Simulation summary

## monoclinic AuI3 (space group P2_1/c)
rev-vdW-DF2 results
cell volume: 605.2 Å³
number of formula units Z: 4

## ZnAl2O4 spinel
r2SCAN+D4 results
volume of the unit cell: 523.3 Å³
number of atoms in the cell: 56
volume per atom: 9.344 Å³

## tetragonal NiAgCu2 (space group P4/mmm)
PET-OMat-S (machine-learned potential) results
cell volume: 51.86 Å³
number of atoms in the cell: 4
volume per atom: 12.97 Å³

## hcp Zn (space group P6_3/mmc)
BLYP results
cell volume (2 atoms): 30.09 Å³

## orthorhombic HfMnZn (space group Ama2)
GGA-PBE results
unit cell volume (Z = 8): 365.1 Å³

## Fe4CoSn2 (space group R-3m)
GGA-PBEsol results
unit cell volume (hexagonal axes, 21 atoms): 281.8 Å³

## rhombohedral YHf2ZrN4 (space group R-3m)
GGA-PBEsol results
cell volume V (hexagonal axes, 24 atoms): 290.4 Å³

## cubic LiNbOsSn (space group F-43m)
r2SCANh results
volume of the conventional unit cell: 251.6 Å³
number of atoms in the cell: 16
volume per atom: 15.73 Å³

## rhombohedral TlSnF3 (space group R-3)
optB86b-vdW results
volume of the unit cell (hexagonal axes, Z = 6): 699.6 Å³

## trigonal RaMgPH (space group P3m1)
PET-MAD-S 1.6 (machine-learned potential) results
unit cell volume: 94.26 Å³
number of formula units Z: 1

## tetragonal YCuH4 (space group P4/nbm)
r²SCAN results
cell volume: 117.2 Å³
number of atoms in the cell: 12
volume per atom: 9.770 Å³

## cubic Sr (space group Im-3m)
LDA results
cell volume V: 95.18 Å³
number of atoms in the cell: 2
volume per atom: 47.59 Å³